AlGaS3 (R3c) / DFT-PBE / unit cell volume (hexagonal axes, 30 atoms) 542.8 Å³
orthorhombic Ba2VN3 (Cmce) / DFT-r2SCAN / volume of the unit cell (Z = 8) 885.6 Å³ / volume per atom 18.45 Å³
trigonal BaRhPO6 (P312) / SevenNet-0+D3(BJ) (machine-learned potential) / cell volume V (Z = 1) 122.2 Å³ / volume per atom 13.57 Å³
tetragonal LaAgAs2 (P4/nmm) / DFT-r2SCAN / cell volume V 181.4 Å³ / number of atoms in the cell 8
hexagonal AgZnSn (P63mc) / DFT-r2SCAN / volume of the unit cell 138.6 Å³ / number of atoms in the cell 6
tetragonal Zr3Mn2Pd (P4/mmm) / r2SCAN-L / unit cell volume 102.2 Å³ / number of formula units Z 1
orthorhombic Ac2PtAg (Pmc21) / DFT-r2SCAN / volume of the conventional unit cell (Z = 2) 236.2 Å³
rhombohedral Y2O3 (R-3c) / DFT-PBEsol / cell volume (hexagonal axes, Z = 6) 428.2 Å³